Simulation summary

With HSE12s, we obtain for AgNi3Ti8 in P4/mmm a unit cell volume (12 atoms) of 180.7 Å³. Calculations on Al4SiGe3P4 in Cm with DFT (r2SCAN) yield a unit cell volume of 508.5 Å³ and a number of formula units Z of 2. With DFT (r2SCAN), we obtain for IrFe3Sc2 in R-3m a unit cell volume (hexagonal axes) of 275.2 Å³, a number of formula units Z of 3 and a volume per atom of 15.29 Å³. Calculations on NiSi in Fm-3m with GFN1-xTB (tight binding) yield a unit cell volume (Z = 4) of 116.0 Å³ and a volume per atom of 14.50 Å³.